Computed values

Co3ZrV2 in P4/mmm
functional: LDA
unit cell volume: 74.46 Å³
number of formula units Z: 1
volume per atom: 12.41 Å³

ordered Zr0.5Ti0.5Ge in Amm2
functional: PET-OMAD-S (machine-learned potential)
conventional cell volume (8 atoms): 137.0 Å³

TaPd5 in Cmmm
functional: r²SCAN
volume of the unit cell (12 atoms): 182.0 Å³

Ga8IrSc2 in P4/mmm
functional: r²SCAN+rVV10
unit-cell volume (11 atoms): 184.6 Å³

Sr2GeS3 in C2/c
functional: BLYP
conventional cell volume: 666.3 Å³
number of formula units Z: 4

GaV7 in I4/mmm
functional: PBEsol
unit cell volume (Z = 2): 210.1 Å³

Hf17Ge18 in P21
functional: r²SCAN
unit cell volume: 1298 Å³
number of atoms in the cell: 70

Pt2LuYSb2 in P-4m2
functional: LDA
conventional cell volume: 133.0 Å³
number of formula units Z: 1

In3AlN4 in Pc
functional: PET-OMat-S (machine-learned potential)
unit cell volume: 232.5 Å³
number of formula units Z: 2
volume per atom: 14.53 Å³

SnSr3BaGe3 in Pmm2
functional: vdW-DF-cx
unit cell volume: 248.3 Å³
number of atoms in the cell: 8

TlPF6Ar2 in P4/mbm
functional: r²SCAN
volume of the unit cell: 421.4 Å³
number of atoms in the cell: 20

MnCd2Zn3O6 in P3m1
functional: PET-OMat-S (machine-learned potential)
unit cell volume (12 atoms): 170.1 Å³
volume per atom: 14.18 Å³